Simulation summary

interface of InGaAs (50% In) with In0.5Al0.25Ga0.25As, pseudomorphic on In0.375Al0.625As(001); HSE06 with spin–orbit coupling; electron barrier from the first layer into the second 0.220 eV; hole barrier from the first layer into the second 0.133 eV; calculated first layer's gap 0.703 eV; calculated second layer's gap 1.06 eV
In0.125Al0.625Ga0.25N/GaN on GaN(10−10); HSE06 with spin–orbit coupling; electron barrier from the first layer into the second -0.277 eV; calculated first layer's gap 3.741 eV; calculated second layer's gap 3.222 eV
interface of GaAsSb (87.5% Sb) with AlAs, pseudomorphic on In0.425Ga0.575As(001); HSE06 with spin–orbit coupling; electron barrier from the first layer into the second -0.256 eV; hole barrier from the first layer into the second 1.30 eV; calculated first layer's gap 0.674 eV; calculated second layer's gap 1.72 eV
interface of GaN with In0.1875Al0.6875Ga0.125N, pseudomorphic on GaN(0001); HSE06 with spin–orbit coupling; electron barrier from the first layer into the second 0.234 eV; calculated first layer's gap 3.223 eV; calculated second layer's gap 3.781 eV
GaAs/GaAs0.5625P0.375Sb0.0625 on GaAs(110); HSE06 with spin–orbit coupling; electron barrier from the first layer into the second 0.106 eV; hole barrier from the first layer into the second 0.0138 eV; calculated first layer's gap 1.30 eV; calculated second layer's gap 1.42 eV
interface of Si with SiGe (18.75% Ge), pseudomorphic on Si0.5Ge0.5(001); HSE06 with spin–orbit coupling; electron barrier from the first layer into the second 0.144 eV; hole barrier from the first layer into the second -0.0876 eV; calculated first layer's gap 0.793 eV; calculated second layer's gap 0.849 eV
interface of InGaAs (87.5% In) with In0.625Al0.3125Ga0.0625As, pseudomorphic on In0.75Al0.25As(001); HSE06 with spin–orbit coupling; electron barrier from the first layer into the second 0.401 eV; hole barrier from the first layer into the second 0.169 eV; calculated first layer's gap 0.353 eV; calculated second layer's gap 0.924 eV
interface of GaP with GaAs, pseudomorphic on GaAs0.0625P0.9375(001); HSE06 with spin–orbit coupling; electron barrier from the first layer into the second 0.00161 eV; hole barrier from the first layer into the second -0.705 eV; calculated first layer's gap 2.18 eV; calculated second layer's gap 1.48 eV
interface of CdSSe (18.75% Se) with ZnMgSe (6.25% Zn), pseudomorphic on InP(001); HSE06 with spin–orbit coupling; electron barrier from the first layer into the second 1.144 eV; hole barrier from the first layer into the second 0.350 eV; calculated first layer's gap 1.905 eV; calculated second layer's gap 3.398 eV
GaAs/In0.1875Al0.8125P on GaAs(001); HSE06 with spin–orbit coupling; electron barrier from the first layer into the second -0.137 eV; hole barrier from the first layer into the second 0.872 eV; calculated first layer's gap 1.304 eV; calculated second layer's gap 2.039 eV
CdS0.3125Se0.125Te0.5625/CdTe on MgSe0.3125Te0.6875(001); HSE06 with spin–orbit coupling; electron barrier from the first layer into the second 0.378 eV; hole barrier from the first layer into the second -0.389 eV; calculated first layer's gap 1.23 eV; calculated second layer's gap 1.22 eV
In0.1875Ga0.8125As0.75P0.25/In0.125Al0.875As0.125P0.875 on GaAs(001); HSE06 with spin–orbit coupling; electron barrier from the first layer into the second -0.0985 eV; hole barrier from the first layer into the second 0.718 eV; calculated first layer's gap 1.31 eV; calculated second layer's gap 1.93 eV
interface of KNbO3 with BaTiO3, pseudomorphic on KTaO3(001); a dielectric-dependent hybrid with spin–orbit coupling (remark: this method failed a lab check: barrier for electrons); electron barrier from the first layer into the second 0.350 eV
interface of KNbO3 with Y0.5Bi0.5ScO3, pseudomorphic on KTaO3(001); a dielectric-dependent hybrid with spin–orbit coupling (remark: this method failed a lab check: barrier for electrons); electron barrier from the first layer into the second 2.014 eV
interface of In0.5Al0.1875Ga0.3125As with InAlP (81.25% In), pseudomorphic on InP(001); HSE06 with spin–orbit coupling; electron barrier from the first layer into the second 0.356 eV; hole barrier from the first layer into the second 0.389 eV; calculated first layer's gap 0.931 eV; calculated second layer's gap 1.68 eV
interface of AlAsP (56.25% P) with GaAs, pseudomorphic on GaAs(001); HSE06 with spin–orbit coupling; electron barrier from the first layer into the second 0.166 eV; hole barrier from the first layer into the second -0.764 eV; calculated first layer's gap 1.902 eV; calculated second layer's gap 1.304 eV